Computed values

r2SCAN with HSE06 band edges predicts that a film of HfSi2 on AlAs(001) (remark: this method failed a lab check: a barrier's change between two contacts on one III–V crystal; this method failed a lab check: a barrier's change between two nitrides or other such compounds on Si or Ge) has an n-type barrier height of 1.02 eV and a p-type barrier height of 0.969 eV.
r2SCAN gives a (001)-oriented surface of tetragonal C2 Nd1 Pa1 in I41/amd a surface energy of 1.08 J m⁻².
HSE06 gives BaCrCuAs2 in I-4m2 a calculated VBM–CBM gap of 0.00 eV.
r2SCAN+rVV10 gives Fm-3m Ag(111) on Fm-3m MnS(100) (remark: this method failed a lab check: work of separation) an interface separation energy of 0.88 J m⁻².
r2SCAN predicts that tetragonal Ba2 In1 Pt3 Sn4 in P-4m2 has a density of 9.52 g/cc.
r2SCAN+rVV10 predicts that rhombohedral As1 Se3 Si1 in R-3 (at 300 kelvin) has a third-order force as a percentage of the second-order force for classical thermal displacements of 17, a % of heat-carrying phonon scattering from 4ph processes of 15 and a Wigner coherence term as a percentage of total κL of 8.
r2SCAN gives a (101)-oriented surface of tetragonal Ca4 In2 N1 in I41/amd (terminated by Ca over CaN, Ca and In) a vacuum work function of 2.58 eV.
r2SCAN gives pseudowollastonite-type BaGeO3 in C2/c (at 300 K) a wavenumber below which modes carry 50% of the heat in a polycrystal with 100 nm grains of 48 cm⁻¹ and a wavenumber below which modes carry 90% of the heat in a polycrystal with 100 nm grains of 130 cm⁻¹.
r2SCAN gives orthorhombic Al3 Ca2 Zn5 in Ibam a L* value of 79, an a* (CIELAB colour) of -1, a CIELAB b* of 3 and a CIELAB chroma C* of 3.
strained cells' stresses (r2SCAN) gives tetragonal Cu1 Ga3 P2 Se2 in P-4m2 (temperature: 600, bands: hse06, carriers: holes, doping: 19) a longitudinal modulus CL as entered in AMSET of 137 GPa.
r2SCAN predicts that Sr5Pt3 in P4/ncc has a density of states at the Fermi level of 0.36 per eV per atom.
PBEsol predicts that Pd6NiBi in P4/mmm (+2% uniaxial strain along [001], other dimensions held) has a density of states within about 0.2 eV of the Fermi energy of 1.462 states/eV per atom, a spin polarization near the Fermi level of -43.70 %, a largest atomic spin magnetic moment of 0.749 Bohr magnetons, a volumetric magnetocrystalline anisotropy Kmc (positive for easy axis, negative for easy plane) of -0.579 MJ/m³, an orbital moment of the most magnetic element of 0.100 Bohr magnetons and a ΔE vs. the undeformed cell of 3.571 meV/atom.
LC-ωPBE gives orthorhombic C2HCl5 in Pnma (at a pressure of 1 GPa) a calculated VBM–CBM gap of 12.29 eV.
r2SCAN gives tetragonal Hg2 Mg2 Rh1 in I4/mmm a ratio of absorption cross-section to particle volume for a small sphere suspended in water at wavelengths of 400 to 700 nm of 16 μm²/μm³ and a ratio of absorption cross-section to particle volume for a small sphere suspended in water at wavelengths of 700 to 1350 nm of 3.5 μm²/μm³.
r2SCAN+rVV10 gives trigonal Cl6 Cs1 Hg1 Tl1 in P312 an atomic volume of 34.3 Å³ per atom.
HSE06 gives potassium replacing barium in orthorhombic Al4 Ba1 O7 in Pnma (remark: further charges may be stable) a (0/-) CTL above the VBM of 0.62 eV and a (0/-) CTL below the CBM of 5.41 eV.
r2SCAN gives orthorhombic Mo2 Na2 O7 in Cmce an energy above the convex hull of 0.0 meV/atom, a cohesive energy per atom of 5.23 eV per atom and a density of 3.71 g/cc. As measured, it has a density of 3.53 g/cm³ (orthorhombic).
r2SCAN gives CsAuH4 in C2/c a r²SCAN bandgap excluding SOC of 4.14 eV.
MACE-MPA-0 (machine-learned potential) predicts that Ag2HgSnS4 in I-42m has a lowest q = 0 optical phonon frequency ν_opt (minus sign if imaginary) of 31.37 cm⁻¹.
r2SCAN+rVV10 predicts that triclinic Al1 In1 Nb1 Te5 in P-1 has a total magnetic moment per atom of 0.00 μB per atom.
r2SCAN+rVV10 gives tetragonal ordered AlSb0.5As0.5 in I-42d an average linear CTE at 100 K of 0.9 ×10⁻⁶ K⁻¹, an average linear CTE at 200 K of 3.5 ×10⁻⁶ K⁻¹, an average linear CTE at room temperature of 4.5 ×10⁻⁶ K⁻¹, an average linear CTE at 400 K of 5.0 ×10⁻⁶ K⁻¹, an average linear CTE at 500 K of 5.2 ×10⁻⁶ K⁻¹ and an average linear CTE at 700 K of 5.4 ×10⁻⁶ K⁻¹.
HSE06 gives tetragonal Cd1 K2 O4 Zr1 in I-4 a calculated min. direct gap of 4.670 eV.
r2SCAN+rVV10 predicts that monoclinic Nb2 Ni1 Se6 in C2/m has a calculated VBM–CBM gap of 0.00 eV.
r2SCAN+rVV10 predicts that rhombohedral In2 Mg1 S2 Se2 in R-3m has a bulk modulus divided by modulus of rigidity of 2.12, a longitudinal sound velocity vL of 3.59 km s⁻¹, a shear sound velocity of 1.94 km s⁻¹, an average sound speed v_avg of 2.16 km s⁻¹, a θD of 219 K and a minimum lattice thermal conductivity κ_min of 0.48 W/m·K.
r2SCAN+rVV10 predicts that a (331)-oriented surface of γ-CuBr in F-43m (remark: may be polar) has a surface energy of 0.25 J m⁻².
r2SCAN predicts that tetragonal Ba1 Mg2 Sn2 in P4/nmm has an ωp of 4.28 eV, a vF,rms of 10.2 ×10⁵ m/s, a figure of merit ρ0λ of 31.3 ×10⁻¹⁶ Ω m², an ωp,min of 0.52 eV, a highest plasma frequency ωp in any direction of 5.23 eV and a ρλ product along the best axis of 21.1 ×10⁻¹⁶ Ω m².
HSE06 + SOC gives Cu2MgGeTe4 in I-42m an a-axis electrical conductivity per relaxation time σ/τ of the undoped material at 600 K of 0.0051 ×10¹⁸ per Ω m s, an a-axis electrical conductivity per relaxation time σ/τ of the undoped material at 900 K of 0.094 ×10¹⁸ per Ω m s, a ratio of c-axis electrical conductivity to relaxation time at 600 K without doping of 0.0045 ×10¹⁸ per Ω m s and a ratio of c-axis electrical conductivity to relaxation time at 900 K without doping of 0.078 ×10¹⁸ per Ω m s.
r2SCAN predicts that hexagonal Cu1 F3 in P6322 has a mean on-site interatomic force constant (IFC) for Cu of 364 N/m and a mean on-site interatomic force constant (IFC) for F of 140 N/m.
r2SCAN predicts that tetragonal Al3 Co2 Ti1 in P4/mmm has an E_form of -0.49 eV per atom.
r2SCAN predicts that CaCu5-type YFe5 in P6/mmm has a relative change in magnetic moment per unit volumetric strain, (dM/M)/(dV/V) of 0.68 and a bulk modulus B of 118 GPa.
r2SCAN gives O3-KCrS2 (at 600 kelvin) a median heat-carrier speed in the most thermally conductive direction of 2.3 km s⁻¹ and a median relaxation time of heat-carrying phonons along the highest-κ direction of 3.0 ps.
r2SCAN+U+rVV10 shifted to the HSE06 gap gives monoclinic Cl1 Cr1 I2 in C2/m a refractive index at 589 nm at 43° to the c axis of 2.45, a refractive index for 589 nm light polarised parallel to the b-axis of 2.66 and a RI at 589 nm (vibration direction 26° from a) of 3.04.